First-principles data

crystal; space group; theory; threshold energy for interband transitions to give ε″ = 1 (most conductive or averaged polarisation) [eV]; lowest plasmon energy for the electric field along the most conductive direction or averaged over directions [eV]
potassium copper uranium sulfide (K2Cu3US5); Cmcm; r²SCAN+rVV10, for the best-conducting or the mean polarisation; 1.31; 0.74
Sc3HfN4; Cmmm; r²SCAN, for the best-conducting or the mean polarisation; 0.55; 1.86